DFT results

orthorhombic SnP4O12 in Pbcn, 119Sn nuclear gamma resonance (NGR) spectrum
functional: r2SCAN
δ_IS (Sn, rel. to CaSnO3 or SnO2): -0.29 mm/s
Sn quadrupole splitting: 0.53 mm/s
EFG tensor eigenvalue V_zz for Sn: -5.81 ×10²¹ V/m²
η_Q(Sn): 0.83